ZnWO3F2 [Cmcm], V on Zn's site, in the growth that favours it most | r2SCAN with HSE06 band edges | E_form (EF at midgap) -1.30 eV
Ge₂Sb₂Se₅ [P3̄m1], point defect Vac_{Se}, 2d (1/3, 2/3, z) with z = 0.41, growth limit where the defect's ΔHf is lowest | r2SCAN+rVV10 with HSE06 band edges (remark: further charges may be stable) | E_form (EF at midgap) 0.81 eV
K2LiAlP2 [Ibam], C on P's site, in the growth that favours it most | r2SCAN with HSE06 band edges | E_form (EF at midgap) 2.10 eV
barium tetragermanate-type BaSi₄O₉ [P321], point defect P_{Si}, Wyckoff site 6g, x = 0.15, y = 0.66, z = 0.41, growth conditions minimizing the defect's E_form | r2SCAN with HSE06 band edges | E_form (EF at midgap) 0.85 eV
half-Heusler YPtSb, point defect Vac_{Y}, in the growth limit that most favours this defect | r2SCAN with HSE06 band edges | E_form (EF at midgap) 1.20 eV
MgCdTe2 [R3m], Te vacancy, site 3a at 0 0 0.88, in the growth that favours it most | r2SCAN+rVV10 with HSE06 band edges | E_form (EF at midgap) 2.13 eV
barite-type SrSO₄, point defect Liᵢ, in the growth limit that most favours this defect | r2SCAN with HSE06 band edges (remark: further charges may be stable) | E_form (EF at midgap) 0.77 eV
CaZr2TeO8 [Cmmm], interstitial H, in the growth that favours it most | r2SCAN with HSE06 band edges (remark: further charges may be stable) | E_form (EF at midgap) 0.04 eV
BaAl₂Te₄ [P4/nbm], point defect Al_{Te}, in the growth limit that most favours this defect | r2SCAN+rVV10 with HSE06 band edges (remark: further charges may be stable) | E_form (EF at midgap) 2.88 eV
GaAl3O6 [R-3], interstitial H, in the growth that favours it most | r2SCAN with HSE06 band edges | E_form (EF at midgap) 1.69 eV
SrMoN₃ [P1], point defect Hᵢ, in the growth limit that most favours this defect | r2SCAN with HSE06 band edges | E_form (EF at midgap) 0.69 eV
Hf2ON2 [P1], interstitial H, in the growth that favours it most | r2SCAN with HSE06 band edges | E_form (EF at midgap) 0.58 eV
SrSeO₃ [P2₁/m], point defect Li_{Sr}, in the growth limit that most favours this defect | r2SCAN with HSE06 band edges (remark: further charges may be stable) | E_form (EF at midgap) 0.46 eV
BaZnAsF [P4/nmm], point defect Vac_{As}, in the growth limit that most favours this defect | r2SCAN with HSE06 band edges | E_form (EF at midgap) 1.35 eV
ZnPt₃O₆ [Cmmm], point defect Vac_{Pt}, 2b site (0.5, 0, 0), in equilibrium with the compound's decomposition products | r2SCAN with HSE06 band edges (remark: further charges may be stable) | E_form (EF at midgap) 1.30 eV
Y₃Au₃Sb₄ [I4̄3d], point defect Hᵢ, in the growth limit that most favours this defect | r2SCAN with HSE06 band edges | E_form (EF at midgap) 1.30 eV
YAg2GaS4 [P1], S vacancy, site 1a at 0.35 0.31 0.65, in the growth that favours it most | r2SCAN with HSE06 band edges (remark: further charges may be stable) | E_form (EF at midgap) 1.88 eV
2H ε-GaSe, point defect As_{Se}, most favourable growth environment for this defect, position 2i, (x, y, z) = (2/3, 1/3, 0.15) | r2SCAN+rVV10 with HSE06 band edges | E_form (EF at midgap) 0.42 eV
ZnBeSe₂ [I4̄2d], point defect Se_{Zn}, in the growth limit that most favours this defect | r2SCAN with HSE06 band edges | E_form (EF at midgap) 1.93 eV
Ag₂BeSnSe₄ [I4̄], point defect Cr_{Sn}, in the growth limit that most favours this defect | r2SCAN+rVV10 with HSE06 band edges | E_form (EF at midgap) 1.28 eV
W₂SeS₃ [Pm], point defect Eu_{W}, Wyckoff site 1a, (x, y, z) = (0, 0, 0), atomic chemical potentials minimizing the defect formation energy | r2SCAN+rVV10 with HSE06 band edges | E_form (EF at midgap) 4.30 eV
diamond (C), point defect Pd_{C}, in the growth limit that most favours this defect | r2SCAN with HSE06 band edges | E_form (EF at midgap) 12.25 eV
MgCdO₂ [Cm], point defect N_{O}, Wyckoff site 2a, (x, y, z) = (0.31, 0, 0.46), atomic chemical potentials minimizing the defect formation energy | r2SCAN with HSE06 band edges | E_form (EF at midgap) 3.33 eV
ZrMo2O8 [C2/m], Cl on O's site, site 4i at 0.39 0 0.63, in the growth that favours it most | r2SCAN+rVV10 with HSE06 band edges | E_form (EF at midgap) 0.30 eV
C₁₉H₂₀O [Cmc2₁], point defect Vac_{O}, at the chemical potentials of the host's decomposition phases | r2SCAN+rVV10 with HSE06 band edges | E_form (EF at midgap) 2.95 eV
YSc₃O₆ [Ia3̄], point defect Zr_{Y}, in the growth limit that most favours this defect | r2SCAN with HSE06 band edges | E_form (EF at midgap) -1.67 eV
cubic Sc₂O₃, point defect Cl_{O}, in the growth limit that most favours this defect | r2SCAN with HSE06 band edges | E_form (EF at midgap) 0.43 eV
Sb₂TeSe₂ [R3m], point defect Seᵢ, in the growth limit that most favours this defect | r2SCAN+rVV10 with HSE06 band edges | E_form (EF at midgap) 1.53 eV
BaThBr₆ [Pmma], point defect Hᵢ, in the growth limit that most favours this defect | r2SCAN+rVV10 with HSE06 band edges | E_form (EF at midgap) 1.66 eV
BiSb₃Se₆ [P2₁/m], point defect Sbᵢ, in the growth limit that most favours this defect | r2SCAN+rVV10 with HSE06 band edges (remark: further charges may be stable) | E_form (EF at midgap) 0.94 eV
CuInGeSe₄ [I4̄], point defect Mg_{Cu}, in the growth limit that most favours this defect | r2SCAN+rVV10 with HSE06 band edges | E_form (EF at midgap) 0.70 eV
InSbSe [Pm], point defect P_{Se}, Wyckoff site 1a, (x, y, z) = (0.6, 0, 0.86), atomic chemical potentials minimizing the defect formation energy | r2SCAN+rVV10 with HSE06 band edges | E_form (EF at midgap) 0.63 eV